Calculated properties

With r²SCAN+rVV10, we obtain for TlCuMnTe2 in I-4m2 a net magnetic moment of 0.00 μB per atom.
With HSE06, we obtain for KOs2O8 in P-1 a calculated gap of one spin of 4.48 eV.